With HSE06 + spin-orbit coupling, we obtain for electron carriers in beta-NaFeO2-type LiGaS2 a peak τ-scaled power factor σS²/τ at 300 K of 18 ×10¹⁰ W/(m K² s), a peak τ-scaled power factor σS²/τ at 600 K of 34 ×10¹⁰ W/(m K² s) and a peak τ-scaled power factor σS²/τ at 900 K of 50 ×10¹⁰ W/(m K² s).
Calculations on Y5Al3 (I4/mcm, tetragonal) with r²SCAN yield a net magnetic moment μ of 0.14 μB per atom.